[DFT-PBE] monoclinic LiGd2RuO6 (No. 14): unit cell volume (20 atoms) = 235.8 Å³
[r²SCAN+rVV10] orthorhombic In2SnTa2O6 (No. 63): unit cell volume (Z = 4) = 717.2 Å³
[SevenNet-0 (machine-learned potential)] orthorhombic Pt3Ni3Cd2 (No. 47): unit cell volume = 118.5 Å³, number of atoms in the cell = 8
[PET-MAD-S 1.6 (machine-learned potential)] trigonal ZrTaNb2N4 (No. 156): unit cell volume (Z = 1) = 89.89 Å³
[DFT-PBEsol] orthorhombic TiMoFe (No. 74): unit cell volume (Z = 4) = 169.0 Å³, volume per atom = 14.08 Å³
[DFT-PBEsol] AgCuGa2O4 (P-6m2): unit cell volume = 91.49 Å³, number of formula units Z = 1
[DFT-r2SCAN] hexagonal PaPtGe (No. 186): unit cell volume = 123.2 Å³, number of atoms in the cell = 6, volume per atom = 20.54 Å³
[DFT-r2SCAN] B11 ZrAg (P4/nmm): unit cell volume = 80.01 Å³, number of formula units Z = 2